DFT-r2SCAN predicts that CsGe3NbO9 (R32) has a volume of the conventional unit cell (hexagonal axes, Z = 3) of 804.3 Å³ and a volume per atom of 19.15 Å³. PET-MAD (a learned potential that was trained on r²SCAN), at its own relaxed structure and not DFT's predicts that Nb5Ga3 (I4/mcm) has a volume of the conventional unit cell of 538.9 Å³ and a number of atoms in the cell of 32. r²SCAN+rVV10 gives TaI4 (P-1) a volume of the conventional unit cell of 769.4 Å³, a number of atoms in the cell of 20 and a volume per atom of 38.47 Å³. PET-OMat-S+D3(BJ) (machine-learned potential) gives 1T-HfSe2 a volume of the conventional unit cell (Z = 1) of 72.81 Å³. DFT-HSE06 predicts that WSnO4 (Pnna) has a volume of the conventional unit cell of 332.9 Å³ and a number of formula units Z of 4. DFT-r2SCAN predicts that BaZn2(BO3)2 (P2_12_12_1) has a volume of the conventional unit cell of 555.7 Å³ and a number of formula units Z of 4. DFT-r2SCAN gives BeSiN2 (P-4m2) a volume of the conventional unit cell of 33.12 Å³ and a number of formula units Z of 1. MACE-MPA-0 (machine-learned potential) gives Mg2GeZnO4 (P2/m) a volume of the conventional unit cell of 86.98 Å³ and a number of formula units Z of 1. r²SCAN+SOC predicts that ScRu2P2 (I4/mmm) has a volume of the conventional unit cell of 146.8 Å³ and a number of atoms in the cell of 10. GFN1-xTB (tight binding) predicts that RuCo4Si10 (I4/mmm) has a volume of the conventional unit cell (30 atoms) of 426.7 Å³. AM05 predicts that alpha-CdSO4 has a volume of the conventional unit cell of 149.0 Å³ and a number of atoms in the cell of 12. r²SCAN+rVV10 gives TaNi2Zn3 (P4/mmm) a volume of the conventional unit cell of 76.79 Å³, a number of atoms in the cell of 6 and a volume per atom of 12.80 Å³. SevenNet-0+D3(BJ) (machine-learned potential) predicts that Ba2ZrTiO6 (Pmm2) has a volume of the conventional unit cell of 142.3 Å³, a number of formula units Z of 1 and a volume per atom of 14.23 Å³. r²SCAN+rVV10 predicts that Cs4Na3CaSbTe3 (P2_1/m) has a volume of the conventional unit cell of 919.4 Å³ and a number of formula units Z of 2. DFT-PBE predicts that ScNb2VB4 (Pm) has a volume of the conventional unit cell (8 atoms) of 89.66 Å³. DFT-PBEsol predicts that LaAgPt2In2 (Cccm) has a volume of the conventional unit cell of 499.9 Å³, a number of atoms in the cell of 24 and a volume per atom of 20.83 Å³.